DFT results

According to LDA, InAl5Sb6 (Pm) has a calculated width of the largest electronic gap close to E_F of 0.914 eV and a calculated occupied-unoccupied gap of 0.914 eV.

At the MACE-MPA-0 (machine-learned potential) level, B3N2P (Imm2) (+1.2% equibiaxial strain in (100)) shows a volume per atom of 8.2 Å3/atom.

According to r2SCAN+rVV10, Ca6As3P (P2_1/c) has a shear modulus of elasticity of 15.2 GPa, a Young's modulus E of 40.8 GPa, a Poisson's coefficient ν of 0.34, a density of 2.87 g/cc, a bulk modulus (K) of 41.0 GPa and a universal anisotropy factor A_U of 2.6.

According to r2SCAN+rVV10 shifted to the HSE06 gap, Na2LaBiTe4 (P2/m) has a calculated excess of the optical onset over the energy gap of 0.40 eV, an energy at which direct absorption first reaches 10 per micrometre of 2.53 eV, a direct absorption coefficient at 589 nm of 0.19 per μm and an ideal solar cell efficiency for a 0.5 μm thick absorber with direct absorption only of 15.0 %.

According to r2SCAN, TaFeCoNi (Pmmm) has an absolute value of the spin moment μ_S at the Ta site (SOC included) of 0.39 μ_B, an absolute value of the spin moment μ_S at the Fe site (SOC included) of 2.07 μ_B, an absolute value of the spin moment μ_S at the Co site (SOC included) of 0.70 μ_B and a net spin magnetic moment including spin–orbit interaction of 1.91 μB per formula unit.

At the HSE06 level, a substitutionally disordered alloy of ZnxCa1−xSe (x = 0.978) (F-43m) shows a bandgap calculated with spin–orbit coupling (SOC) of 2.31 eV and a calculated bowing parameter b of the energy gap of 1.26 eV.

At the r2SCAN level, KAc(SO4)2 (P-1) shows a formation energy relative to the convex hull of 0.0 meV atom⁻¹, an energy of cohesion of 5.07 eV/atom, a density of 4.55 g/cc and a formation enthalpy with spin-orbit coupling of -2.320 eV/atom.

According to PBEsol+DMFT, Fe substituting for Mn in Mn3Co8Si5 (Pm-3m) (1 in 6) has a maximum PM-phase persistent d-shell moment of 3.353 μ_B and a maximum short-time (τ = 0) d-shell moment of 3.540 μ_B.

According to r2SCAN, MgSnP2O7 (P-1) has a formation energy relative to the convex hull of 53 meV atom⁻¹, an energy of cohesion of 5.24 eV/atom, a density of 3.89 g/cc and a formation enthalpy with spin-orbit coupling of -2.361 eV/atom.

At the HSE06 level, Sc4Sb2AsTe (Cmmm) (in the Sc4Bi2AsTe lattice) shows a calculated band gap E_g of 0.00 eV.

In the lab, LaSi2 (tetragonal, I41/amd) shows a resistivity of 236 μΩ cm. At the r2SCAN level, LaSi2 (P6/mmm) shows a ρ(300 K) of 31.6 μΩ cm.

According to r2SCAN, CoNiGe4 (R-3m) (at 7.5 GPa) has a lowest optical-branch frequency at the BZ center (negative for an imaginary mode) of 81.00 1/cm.

According to r2SCAN, BaNbO(IO3)5 (Cc) has a density of states effective mass for electrons of 7.8 m0, a conduction band effective density of states N_c at 300 K of 5.5e+20 per cm³, an energy separation to the next conduction band of 0.00 eV, a hole eff. mass of 6.4 m0, a m*_DOS,h of 9.1 m0 and an effective density of states at the valence band edge at 300 K of 6.9e+20 per cm³.

At the r2SCAN+rVV10 level, Sr3Ag2Sb4 (C2/m) shows an average net Bader charge per Sr atom of 1.40 e, an average net Bader charge per Ag atom of -0.26 e and an average net Bader charge per Sb atom of -0.92 e.

At the r2SCAN+rVV10 level, CsSmTe2 (R-3m) shows a conduction-band effective mass of 0.46 m0.

At the r2SCAN + SOC level, conduction-band electrons in B2 SrS shows a Seebeck coefficient at 300 K and a carrier concentration of 1e+18 cm⁻³ of -470 uV/K, a Seebeck coefficient at 300 K and a carrier concentration of 1e+19 cm⁻³ of -276 uV/K, a Seebeck coefficient at 300 K and a carrier concentration of 1e+20 cm⁻³ of -109 uV/K and a Seebeck coefficient at 300 K and a carrier concentration of 1e+21 cm⁻³ of -43 uV/K.

At the r2SCAN+rVV10 with HSE06 band edges level, cubic Ag2O(110) deposited on cubic LaAlO3(110) shows a valence band offset of Ag2O with respect to LaAlO3 of 1.44 eV and a conduction band offset of Ag2O with respect to LaAlO3 of -2.39 eV.

According to r2SCAN, Hf2N2Se (P-3m1) has a N quadrupolar coupling constant C_Q (absolute value) of 0.407 MHz, a highest N NQR frequency of 0.305 MHz, a principal EFG component V_zz at the Se site of 8.92 ×10²¹ V/m² and a η of the EFG at Se of 0.00.

At the r2SCAN level, Ra2MgPoO6 (Fm-3m) shows an occupation n_6p per Po atom of 1.3, a polonium 6p band centre (filled states only, valence band top at zero) of -4.42 eV, an occupation n_2p per O atom of 5.2 and an oxygen 2p band centre (filled states only, valence band top at zero) of -1.53 eV.

According to HSE06, K3Na3As2PH3 (R3) has a hole eff. mass (directional harmonic avg.) of 0.874 m0 and an E_mix (ref. KNaPH and KNaAsH, both P3m1) of 0.607 meV atom⁻¹.

At the HSE06+D3 level, C10H8N2 (P2_1/c) (1.5 GPa) (remark: doubtful) shows a hole eff. mass (directional harmonic avg.) of 3.058 m0.

According to r2SCAN, the (121) surface of Cu4Si (I4/m) (ending in Cu4Si over Cu4Si) has a WF of 4.94 eV.

According to r2SCAN, Y3MgIr8 (R3m) has an intraband plasma frequency of 2.79 eV, a √⟨v_F²⟩ of 2.61 ×10⁵ m/s, a bulk resistivity × electron mean free path of 18.0 ×10⁻¹⁶ Ω m², a smallest intraband plasma frequency of 2.63 eV, a max. plasma freq. of 2.87 eV and a resistivity scaling figure of merit ρλ for the best axis of 17.0 ×10⁻¹⁶ Ω m².

At the DD-RSH-CAM level, W incorporated on the Ta sublattice in Li2TaNbO6 (R3) shows an emission FWHM at 300 K for hole capture in charge state 0 of 0.77 eV.

At the r2SCAN+U level, GdCo3O6 (C2/m) shows a formation energy relative to the convex hull of 20 meV atom⁻¹ and a density of 6.50 g/cc.

At the HSE06 level, CsTlSiS3 (P-1) shows a calculated lowest direct bandgap of 3.49 eV, a bandgap calculated with spin–orbit coupling (SOC) of 3.22 eV and a calculated direct gap E_g,dir with spin-orbit coupling included of 3.31 eV.

According to r2SCAN, ScPd5Al2 (I4/mmm) has an elastic stiffness C11 of 237 GPa, an elastic stiffness C12 of 124 GPa, an elastic stiffness C13 of 128 GPa, an elastic stiffness C33 of 228 GPa, an elastic stiffness C44 of 92.8 GPa and an elastic stiffness C66 of 83.4 GPa.

At the r2SCAN level, Cu3Mn4S8 (Cm) shows a shear modulus of elasticity of 29.3 GPa, a Young's modulus E of 76.9 GPa, a Poisson's coefficient ν of 0.31, a density of 4.17 g/cc, a bulk modulus (K) of 66.1 GPa and a universal anisotropy factor A_U of 0.58.

According to PET-OMat-S (machine-learned potential), Ta3NbW2 (P4/mmm) (remark: without LO-TO splitting) has a highest-frequency Γ mode without LO–TO splitting of 200 1/cm.

According to r2SCAN, cubic RbZnF3 has an occupation n_4p per Rb atom of 6.0, a rubidium 4p band centre (filled states only, valence band top at zero) of -7.56 eV, an occupation n_3d per Zn atom of 10, a zinc 3d band centre (filled states only, valence band top at zero) of -3.30 eV, an occupation n_2p per F atom of 5.8 and a fluorine 2p band centre (filled states only, valence band top at zero) of -2.38 eV.

According to r2SCAN, InAl3P3As (Pm) has a volume per atom of 22.3 Å3/atom.

According to r2SCAN+rVV10 shifted to the HSE06 gap, C28H26Si2 (P-1) has a static index of refraction (electronic only) of 2.10, an electronic contribution to the dielectric constant of 4.41, a Δn (long-wavelength limit) of 1.051, a birefringence at 589 nm of 2.158 and an energy at which direct absorption first reaches 1 per micrometre of 1.53 eV.